Calculated properties

r2SCAN+rVV10 run on Sc3Pd2Ag (#123) finished: volume of the unit cell (Z = 1) = 110.0 Å³